Calculated properties

Within HSE06+D3, ClFO2 (Cc, No. 9) is found to have a calculated direct band gap of 5.845 eV.
Cd2GeS6Sn (R3, No. 146) (in the Zn2SnGeS6 lattice) was studied in rev-vdW-DF2, where its calculated direct band gap equals 0.424 eV.
Within HSEsol, alpha-boron (R-3m, No. 166) is found to have a calculated direct band gap of 2.425 eV. When B (amorphous) is measured, the smallest direct gap is 2.08 eV (298 K, onset of direct absorption, tentative assignment, 0.37 um film, optical absorption).
Within PBEsol, K2GeBr4 (C2/m) (-1% biaxial strain in the (001) plane) is found to have a calculated direct band gap of 2.500 eV.